Simulation summary

1. SrBiO(AsO4) [P-1]: r2SCAN average QTAIM atomic volume of Sr 16.7 Å³, average QTAIM atomic volume of Bi 21.1 Å³, average QTAIM atomic volume of As 7.9 Å³, average QTAIM atomic volume of O 16.1 Å³
2. In2Mg3I8 [#12]: r2SCAN+rVV10 average QTAIM atomic volume of Mg 6.6 Å³, average QTAIM atomic volume of In 33.2 Å³, average QTAIM atomic volume of I 49.6 Å³
3. SnNiLu [#62]: r2SCAN average QTAIM atomic volume of Lu 15.3 Å³, average QTAIM atomic volume of Ni 17.9 Å³, average QTAIM atomic volume of Sn 24.4 Å³
4. In3MnO6 [#148]: r2SCAN+U average QTAIM atomic volume of Mn 8.3 Å³, average QTAIM atomic volume of In 12.3 Å³, average QTAIM atomic volume of O 13.2 Å³
5. Zn4Au2Mg [#166]: r2SCAN average QTAIM atomic volume of Mg 5.7 Å³, average QTAIM atomic volume of Au 24.9 Å³, average QTAIM atomic volume of Zn 15.1 Å³
6. SrPdP2O8 [#15]: r2SCAN average QTAIM atomic volume of Sr 17.5 Å³, average QTAIM atomic volume of Pd 10.6 Å³, average QTAIM atomic volume of P 2.9 Å³, average QTAIM atomic volume of O 14.7 Å³
7. ZnAuTa4C2 [#187]: r2SCAN average QTAIM atomic volume of Ta 13.5 Å³, average QTAIM atomic volume of Au 21.9 Å³, average QTAIM atomic volume of Zn 17.8 Å³, average QTAIM atomic volume of C 11.1 Å³
8. Au2MgSr8 [#12]: r2SCAN average QTAIM atomic volume of Sr 31.1 Å³, average QTAIM atomic volume of Mg 80.4 Å³, average QTAIM atomic volume of Au 62.8 Å³